Simulation summary

[r2SCAN] Pb5S2Se3 (I4/mmm): unit cell volume = 567.4 Å³, number of formula units Z = 2